First-principles data

| crystal | symmetry | case | method | remark | result |
|---|---|---|---|---|---|
| silver(I) carbonate | P2_1/m, #11 | -1.5% uniaxial strain along [100] | BEEF-vdW | doubtful | hole mass (harmonic mean over directions) 1.266 m_e |
| ordered YAgSe0.75S0.25Te | Pm, #6 | +1.8% shear strain between [001] and [010] | r²SCAN+D3(BJ)-ATM | - | hole mass (harmonic mean over directions) 0.705 m_e; energy relative to the unstrained cell 0.586 meV/atom; shear stress 0.389 GPa |
| InGeSbI6 | P312, #149 | - | TASK | - | hole mass (harmonic mean over directions) 0.320 m_e |
| C6H7N3O3 | P2_1/c, #14 | - | r2SCAN meta-GGA | doubtful | hole mass (harmonic mean over directions) 5.194 m_e |
| ordered AuGa0.5Al0.5O2 | P-6m2, #187 | - | r²SCAN+D4 | - | hole mass (harmonic mean over directions) 0.570 m_e |
| Ba4SrCaO6 | C2/m, #12 | - | r2SCAN meta-GGA | doubtful | hole mass (harmonic mean over directions) 0.965 m_e |
| CuFeBr2I2 | P1, #1 | +2% biaxial strain in the (001) plane, other dimensions held | r2SCAN meta-GGA | doubtful | hole mass (harmonic mean over directions) 2.011 m_e |
| LuSbI6 | C2, #5 | - | optB88-vdW | - | hole mass (harmonic mean over directions) 1.071 m_e |
| LuGaCl6 | C2, #5 | - | r2SCAN meta-GGA | - | hole mass (harmonic mean over directions) 1.973 m_e |
| BaZnOTe | P6_3mc, #186 | - | SCAN+rVV10 | - | hole mass (harmonic mean over directions) 0.347 m_e |
| CH6N4O4 | P2_1/c, #14 | at 4 GPa | r²SCAN+D4 | doubtful | hole mass (harmonic mean over directions) 2.029 m_e |
| BaKAuF6 | C2, #5 | - | r²SCAN+D3(BJ) | doubtful | hole mass (harmonic mean over directions) 4.983 m_e |
| BaCaHf2O6 | Fm-3m | - | r²SCAN+rVV10 | doubtful | hole mass (harmonic mean over directions) 1.288 m_e |
| LiCaLuF6 | P3, #143 | +1.6% uniaxial strain along [1-100] | SG4 | doubtful | hole mass (harmonic mean over directions) 8.658 m_e |
| C6Al2Cl10N2S4 | P-1, #2 | at 6 GPa | r²SCAN+rVV10 | doubtful | hole mass (harmonic mean over directions) 3.493 m_e |
| Sr5MgN2Sb2 | I4/mmm, #139 | - | HSE06 hybrid DFT | - | hole mass (harmonic mean over directions) 0.197 m_e |
| Cu3VS3Se | R3m, #160 | - | DFT (PBEsol) | - | hole mass (harmonic mean over directions) 0.630 m_e; shear modulus (Hill average) 27.50 GPa; Young's modulus (Hill average) 69.17 GPa; elastic constant C11 81.15 GPa; elastic constant C12 27.03 GPa |
| α-lithium iodate | - | -1% uniaxial strain along [0001] | DFT-LDA | - | hole mass (harmonic mean over directions) 5.641 m_e; energy relative to the unstrained cell 0.244 meV/atom; uniaxial stress, positive in tension -0.628 GPa |
| ordered Be3Cd0.5Hg0.5Se4 | F-43m, #216 | - | DFT (PBEsol) | - | hole mass (harmonic mean over directions) 0.365 m_e; shear modulus (Hill average) 33.97 GPa; Young's modulus (Hill average) 87.91 GPa; elastic constant C11 104.6 GPa; elastic constant C12 54.29 GPa |
| AgAs2 | P2_1/c, #14 | - | DFT (PBEsol) | - | hole mass (harmonic mean over directions) 0.340 m_e; shear modulus (Hill average) 21.43 GPa; Young's modulus (Hill average) 57.59 GPa; Poisson's ratio (Hill average) 0.344; longitudinal speed of sound in a polycrystal 3.735 km/s |
| MgSiN2 | Cm | on the lattice of MgGeN2 | TASK | doubtful | hole mass (harmonic mean over directions) 1.519 m_e |
| Lu2S2Te | Immm, #71 | - | optB88-vdW | - | hole mass (harmonic mean over directions) 0.317 m_e |
| ordered Mg0.75Zn0.25Ge0.5Si0.5O3 | P1, #1 | - | r2SCAN meta-GGA | doubtful | hole mass (harmonic mean over directions) 2.469 m_e |
| Na3AgI3Br | Pm-3m, #221 | - | OFR2 | doubtful | hole mass (harmonic mean over directions) 0.461 m_e |
| LiNbIrGa | F-43m | - | LDA (VWN) | - | hole mass (harmonic mean over directions) 0.233 m_e |
| Ca4N2BrI | R-3m | - | r2SCAN meta-GGA | - | hole mass (harmonic mean over directions) 0.823 m_e |
| Hg2Mg3Te5 | R3m | - | r2SCAN meta-GGA | - | hole mass (harmonic mean over directions) 0.194 m_e |
| NaCd2GaSe4 | Pmn2_1, #31 | - | DFT (PBEsol) | - | hole mass (harmonic mean over directions) 0.354 m_e; shear modulus (Hill average) 12.10 GPa; Young's modulus (Hill average) 33.11 GPa; highest zone-centre vibration of the computed cell 253.7 cm⁻¹; Poisson's ratio (Hill average) 0.368; longitudinal speed of sound in a polycrystal 3.488 km/s |
| LiFeO3 | R-3, #148 | - | DFT (PBEsol) | - | hole mass (harmonic mean over directions) 2.627 m_e; largest spin moment on one atom 2.100 μB |
| Rb2IBrF2 | Cmcm, #63 | - | r²SCAN-L | - | hole mass (harmonic mean over directions) 1.838 m_e |
| germanium diselenide | I-42d, #122 | at 4 GPa | mBJ | - | hole mass (harmonic mean over directions) 0.451 m_e |
| Sr2CaSbCl3 | P4/mmm | - | rMGGAC | doubtful: the run may have ended in a false, metastable or unconverged electronic or spin state | hole mass (harmonic mean over directions) 0.432 m_e |